Simulation summary

Calculations on BaAgAuZn₂ in Imm2 with r²SCAN yield a permittivity at 633 nm (ε1) of -13 and a permittivity at 633 nm (ε2) of 12.

With r²SCAN, we obtain for Ca₅YMg₆ in Immm a colour CIELAB (L*) of 79, a colour CIELAB (a*) of 3, a colour CIELAB (b*) of 2 and a colour CIELAB (C*) of 4.

With r²SCAN, we obtain for double perovskite Sr₂YbIrO₆ a sizes of spin moments (with spin-orbit coupling, Yb) of 0.80 μB, a sizes of spin moments (with spin-orbit coupling, Ir) of 0.77 μB and a net spin moment (with spin-orbit coupling) of 2.67 μB per formula unit.

Calculations on La₂Co₂Cl in P-6m2 with r²SCAN yield an electrons per atom (filled shells, Cl 3p) of 5.4 and a band centre from the Fermi level (filled shells, Cl 3p) of -6.49 eV.